Calculations on LiB2C2 (space group Pbcn) with DFT (r2SCAN) yield a calculated density of 1.92 g/cm³, an energy relative to competing phases of 227 meV atom⁻¹, a cohesion energy of 5.91 eV atom⁻¹ and a Fermi-level density of states of 0.26 per eV per atom. Calculations on Nb3Co (space group #223) with DFT (r2SCAN) yield a calculated density of 8.61 g/cm³, an energy relative to competing phases of 58 meV atom⁻¹ and a cohesion energy of 6.02 eV atom⁻¹. Calculations on Gd2NiSi3 (space group #20) with DFT (r2SCAN) yield a calculated density of 6.76 g/cm³, a cohesion energy of 5.29 eV atom⁻¹ and a Fermi-level density of states of 0.39 per eV per atom. Calculations on Nb2Co3Ga2 (space group #160) with DFT (r2SCAN) yield a calculated density of 8.51 g/cm³, an energy relative to competing phases of 65 meV atom⁻¹, a cohesion energy of 4.97 eV atom⁻¹ and a Fermi-level density of states of 0.48 per eV per atom. Calculations on PtSi2As2 (space group #59) with DFT (r2SCAN) yield a calculated density of 6.29 g/cm³, an energy relative to competing phases of 137 meV atom⁻¹ and a cohesion energy of 4.40 eV atom⁻¹. With r²SCAN+rVV10, we obtain for Hg3Ga4Se9 (space group #1) a calculated density of 6.37 g/cm³, an energy relative to competing phases of 10 meV atom⁻¹ and a cohesion energy of 2.96 eV atom⁻¹. Calculations on PbThI6 (space group R-3) with r²SCAN+rVV10 yield a calculated density of 5.64 g/cm³, an energy relative to competing phases of 39 meV atom⁻¹ and a cohesion energy of 3.38 eV atom⁻¹. Calculations on InS (space group #166) with DFT (r2SCAN) yield a calculated density of 5.13 g/cm³, an energy relative to competing phases of 107 meV atom⁻¹ and a cohesion energy of 3.28 eV atom⁻¹. Experimentally, InS (Pnnm) has a density of 5.18 g/cm³. Calculations on Na2Pt9Tl8 (space group #191) with DFT (r2SCAN) yield a calculated density of 14.46 g/cm³, a cohesion energy of 3.85 eV atom⁻¹ and a Fermi-level density of states of 0.24 per eV per atom. With DFT (PBEsol), we obtain for Ta2IrCu (space group I4/mmm) a calculated density of 17.01 g/cm³, a mean nearest-neighbour (NN) spacing of 2.767 Å, an a of 3.913 Å, a lattice parameter c of 7.874 Å and an average distance from the Ir site to its 12 nearest neighbors of 2.773 Å. Calculations on Ta3CoGe (space group #26) with DFT (PBE) yield a calculated density of 13.96 g/cm³, an energy relative to competing phases of 73 meV atom⁻¹, a cohesion energy of 6.88 eV atom⁻¹ and a Fermi-level density of states of 1.00 per eV per atom. With DFT (r2SCAN), we obtain for Rb3Au3Sb2 (space group #166) a calculated density of 6.69 g/cm³ and an energy relative to competing phases of -36 meV atom⁻¹. Calculations on RbPbBO3 (space group #143) with DFT (r2SCAN) yield a calculated density of 4.72 g/cm³. With DFT (r2SCAN), we obtain for Ca2HgSi (space group #225) a calculated density of 5.15 g/cm³, an energy relative to competing phases of 72 meV atom⁻¹, a cohesion energy of 2.86 eV atom⁻¹ and a Fermi-level density of states of 0.062 per eV per atom. With r²SCAN+D4, we obtain for BiCdO2I (space group #99) a calculated density of 6.97 g/cm³. With DFT (r2SCAN), we obtain for Y2TiGeO7 (space group Cm) a calculated density of 4.30 g/cm³ and a cohesion energy of 6.56 eV atom⁻¹.